Formula & Symmetry & System & Method & max. power factor/τ (T = 300 K) [×10¹⁰ W/(m K² s)] & max. power factor/τ (T = 600 K) [×10¹⁰ W/(m K² s)] & max. power factor/τ (T = 900 K) [×10¹⁰ W/(m K² s)] \\
\hline
La$_{4}$O$_{4}$Se$_{3}$ & Amm2, no. 38 & negative charge carriers (e⁻) & HSE06 with spin–orbit coupling & 15 & 44 & 71 \\
Sr3CaO4 & Cmmm & holes & r2SCAN with spin–orbit coupling & 42 & 94 & 120 \\